Simulation summary

According to r2SCAN+rVV10, YBiCo2Se5 [P21/m] has a cell volume V of 916.2 Å³, a number of formula units Z of 4 and a volume per atom of 25.45 Å³.